Computed values

Crystal, Symmetry, System, Theory, Remark, Result
Mn5Ti3O16 (manganese titanium oxide), "Cm, monoclinic", -, r2SCAN+U, -, average Bader volume per Mn atom 6.8 Å^3; average Bader volume per Ti atom 6.8 Å^3; average Bader volume per O atom 12.4 Å^3
K2Tb2ZrS6 (potassium terbium zirconium sulfide), "C2/m, monoclinic", -, r2SCAN+rVV10, 4f levels left out, calculated lowest direct bandgap 2.48 eV
orthorhombic strontium pyrotantalate (010)/tetragonal bismuth oxyselenide (103) interface, -, -, r2SCAN+rVV10, -, ideal work of separation (W_sep) 0.66 J/m^2; minimum atom–atom distance between film and substrate 2.45 Å; interfacial dipole -0.26 eV
Tl2Cu2ThTe4 (thallium copper thorium telluride), "C2/m, monoclinic", -, r2SCAN+rVV10, -, calculated lowest direct bandgap 0.67 eV; bandgap calculated with spin–orbit coupling (SOC) 0.61 eV
Y3Ir2PdAl3, P-62m, -, r2SCAN meta-GGA, -, yttrium electric field gradient (Vzz) -5.32 ×10²¹ V/m²; asymmetry parameter η of the Y EFG tensor 0.10
Ca2RhPt3Si4 (calcium rhodium platinum silicide), "P-4m2, tetragonal", -, r2SCAN meta-GGA, -, "ħω_p (intraband, unscreened) 4.20 eV; minimum unscreened ħω_p over polarizations 1.89 eV; ħω of the lowest plasmon 18.00 eV; plasmonic figure of merit −ε′/ε″ at 633 nm 0.33; solar absorptance αs (opaque) 38 %; T_vis of a 10 nm film 30 %"
MgZnSe2, Pmc21, "Se vacancy, site 2a at 0 0.17 0.38, in the growth that favours it most", r2SCAN+rVV10 with HSE06 band edges, -, formation energy E_f of the defect with charge +2 for a Fermi level at the top of the valence band -0.76 eV; formation energy E_f of the defect with charge 0 for a Fermi level at the top of the valence band 2.54 eV; formation energy E_f of the defect with charge -1 for a Fermi level at the top of the valence band 5.31 eV; formation energy E_f of the defect with charge -2 for a Fermi level at the top of the valence band 8.36 eV
intermetallic Mo3Mn, "Fm-3m, cubic", (110)-oriented surface, r2SCAN meta-GGA, -, work function φ 4.54 eV